Computed values

We ran HSE06+D3 on diselenium pentoxide (P2₁/c) and found that its unit cell volume (Z = 4) is 424.8 Å³ and its volume per atom is 15.17 Å³.

We ran SevenNet-l3i5 (machine-learned potential) on BaP₂ (P6/mmm) and found that its unit cell volume is 72.78 Å³ and its number of formula units Z is 1.

We ran r2SCAN meta-GGA on Zn₂ScSbO₆ (R3) and found that its unit cell volume (hexagonal axes) is 332.7 Å³ and its number of formula units Z is 3.

When Zr₂NbN₃ (Immm) is calculated with MACE-MPA-0 (machine-learned potential), the unit cell volume is 141.9 Å³ and the number of formula units Z is 2.